Simulation summary

According to RPBE, PbMgSSe [R3m] has a volume of the conventional unit cell (hexagonal axes) of 360.1 Å³, a number of atoms in the cell of 12 and a volume per atom of 30.01 Å³. At the r2SCAN-L level, LaAg₅Se₄ [C2/m] shows a unit cell volume of 498.2 Å³, a number of formula units Z of 2 and a volume per atom of 24.91 Å³.